formula  space group  method  calculated Eg^dir − Eg (DD-RSH-CAM) [eV]
NaBi3S5  C2/c  DD-RSH-CAM with spin-orbit coupling  0.12
defect chalcopyrite Ga₂ZnTe₄  -  DD-RSH-CAM with spin-orbit coupling  0.09
Sr(N3)2  Fddd  DD-RSH-CAM with spin-orbit coupling  0.04